{"formula": "IrPdIn2", "sg": "P4/mmm", "xc": "r²SCAN", "unit cell volume (4 atoms) [Å³]": 68.36, "volume per atom [Å³]": 17.09}
{"formula": "RbLa2F7", "sg": "No. 164", "xc": "r2SCAN+rVV10", "volume of the unit cell (10 atoms) [Å³]": 157.8, "volume per atom [Å³]": 15.78}
{"formula": "InGaSe3", "sg": "No. 160", "xc": "r2SCAN+rVV10", "unit cell volume (hexagonal axes, 15 atoms) [Å³]": 381.0}
{"formula": "Bi2O3", "sg": "R3", "xc": "r²SCAN", "conventional cell volume (hexagonal axes) [Å³]": 897.8, "number of atoms in the cell": 45}
{"formula": "TaRh", "sg": "No. 11", "xc": "GGA-PBEsol", "cell volume V [Å³]": 62.14, "number of formula units Z": 2, "volume per atom [Å³]": 15.53}
{"formula": "TiRu4Al3", "sg": "No. 65", "xc": "MACE-MPA-0 (machine-learned potential)", "unit cell volume (Z = 4) [Å³]": 445.2}
{"formula": "NiV3S6", "sg": "No. 1", "xc": "r²SCAN", "cell volume (Z = 1) [Å³]": 167.2, "volume per atom [Å³]": 16.72}
{"formula": "FeCo3", "sg": "Pm-3m", "xc": "r²SCAN", "volume of the unit cell [Å³]": 44.24, "number of atoms in the cell": 4}